DFT results

Ba2CuO8P2 (space group C2/m)
functional: r2SCAN
C_V,m at 50 K: 52 J/(mol K)
C_V,m at 100 K: 114 J/(mol K)
C_V,m at 200 K: 185 J/(mol K)
C_V,m at 298 K: 226 J/(mol K)
C_V,m at 600 K: 286 J/(mol K)
C_V,m at 1000 K: 309 J/(mol K)

Ho4PdGa12 intermetallic (space group Im-3m)
functional: r2SCAN
convex hull distance ΔE_hull: 0.0 meV/atom
density of states at the Fermi level: 0.18 per eV per atom
unenhanced Sommerfeld coefficient γ: 7.1 mJ/(mol K²)
crystallographic density D_x: 8.57 g/cm^3

F2Mg3O4Si norbergite
functional: r2SCAN
vib. entropy (50 K): 3 J/(mol K)
vib. entropy (100 K): 23 J/(mol K)
vib. entropy (200 K): 87 J/(mol K)
vib. entropy (298 K): 150 J/(mol K)
vib. entropy (600 K): 292 J/(mol K)
vib. entropy (1000 K): 412 J/(mol K)

CeNiRu2B2 (cerium nickel ruthenium boride) (space group Cmmm)
functional: r2SCAN
convex hull distance ΔE_hull: 0.0 meV/atom
crystal binding energy relative to isolated atoms: 6.18 eV atom⁻¹
density of states at the Fermi level: 0.57 per eV per atom
unenhanced Sommerfeld coefficient γ: 8.10 mJ/(mol K²)
crystallographic density D_x: 9.38 g/cm^3